With PBE, we obtain for anatase TiO2 (I41/amd) a unit cell volume of 140.4 Å³ and a number of atoms in the cell of 12.